DFT results

With r2SCAN, we obtain for K2Ti2O5 [C2/m] a degree of elongation of the equilibrium particle shape of 1.48, a flatness of the crystal's equilibrium form of 1.35, a fraction of the Wulff shape covered by the predominant {hkl} family of 37 %, a mean surface energy of the equilibrium morphology of 0.54 J m⁻², a formation energy of a 5 nm nanoparticle of -2.841 eV atom⁻¹ and a sphericity Ψ of the equilibrium particle shape of 0.86.
Calculations on cubic Mg2Ge with r2SCAN yield a degree of elongation of the equilibrium particle shape of 1, a flatness of the crystal's equilibrium form of 1, a fraction of the Wulff shape covered by the predominant {hkl} family of 100 %, a mean surface energy of the equilibrium morphology of 0.653 J m⁻², a formation energy of a 5 nm nanoparticle of -0.227 eV atom⁻¹ and a sphericity Ψ of the equilibrium particle shape of 0.85.
Calculations on Ti3Sn [Cmcm] with r2SCAN yield a degree of elongation of the equilibrium particle shape of 1.12, a flatness of the crystal's equilibrium form of 1.019, a fraction of the Wulff shape covered by the predominant {hkl} family of 28 %, a mean surface energy of the equilibrium morphology of 1.60 J m⁻², a formation energy of a 5 nm nanoparticle of -0.107 eV atom⁻¹ and a sphericity Ψ of the equilibrium particle shape of 0.94.
Calculations on La2Zn2O5 [Pnma] with r2SCAN yield a degree of elongation of the equilibrium particle shape of 1.081, a flatness of the crystal's equilibrium form of 1.16, a fraction of the Wulff shape covered by the predominant {hkl} family of 42 %, a mean surface energy of the equilibrium morphology of 1.00 J m⁻², a formation energy of a 5 nm nanoparticle of -2.607 eV atom⁻¹ and a sphericity Ψ of the equilibrium particle shape of 0.91.
With r2SCAN, we obtain for Ba8Nb7O24 [P3m1] (remark: with most of the surface rearranged) a degree of elongation of the equilibrium particle shape of 1, a flatness of the crystal's equilibrium form of 1.71, a fraction of the Wulff shape covered by the predominant {hkl} family of 47 %, a mean surface energy of the equilibrium morphology of 0.76 J m⁻², a formation energy of a 5 nm nanoparticle of -3.044 eV atom⁻¹ and a sphericity Ψ of the equilibrium particle shape of 0.84.
Calculations on NaTi2O4 [Pnma] with r2SCAN yield a degree of elongation of the equilibrium particle shape of 1.14, a flatness of the crystal's equilibrium form of 1.09, a fraction of the Wulff shape covered by the predominant {hkl} family of 27 %, a mean surface energy of the equilibrium morphology of 1.022 J m⁻², a formation energy of a 5 nm nanoparticle of -2.943 eV atom⁻¹ and a sphericity Ψ of the equilibrium particle shape of 0.92.
Calculations on Fe2Ir [Cmcm] with r2SCAN yield a degree of elongation of the equilibrium particle shape of 1.03, a flatness of the crystal's equilibrium form of 1.081, a fraction of the Wulff shape covered by the predominant {hkl} family of 32 %, a mean surface energy of the equilibrium morphology of 2.49 J m⁻², a formation energy of a 5 nm nanoparticle of 0.098 eV atom⁻¹ and a sphericity Ψ of the equilibrium particle shape of 0.96.
With r2SCAN, we obtain for BaNb5O8 [P4/m] a degree of elongation of the equilibrium particle shape of 1.41, a flatness of the crystal's equilibrium form of 1, a fraction of the Wulff shape covered by the predominant {hkl} family of 50 %, a mean surface energy of the equilibrium morphology of 1.27 J m⁻², a formation energy of a 5 nm nanoparticle of -2.582 eV atom⁻¹ and a sphericity Ψ of the equilibrium particle shape of 0.90.
Calculations on Ti4Ta2C5 [C2/m] with r2SCAN yield a degree of elongation of the equilibrium particle shape of 1.01, a flatness of the crystal's equilibrium form of 1, a fraction of the Wulff shape covered by the predominant {hkl} family of 64.9 %, a mean surface energy of the equilibrium morphology of 2.15 J m⁻², a formation energy of a 5 nm nanoparticle of -0.735 eV atom⁻¹ and a sphericity Ψ of the equilibrium particle shape of 0.82.